With r²SCAN, we obtain for cubic CsBaPt4 (F-43m) a magnetic moment per formula unit of 0.00 μB.